Computed values

AgMg2AlS4 (I-4), P on S's site by r2SCAN, against HSE06's band edges → acceptor CTL w.r.t. VBM 1.80 eV, ionization energy of the deepest defect level, measured from the nearer band edge 1.66 eV, acceptor PL peak energy 1.29 eV, classical capture barrier height in the configuration coordinate diagram 1.12 eV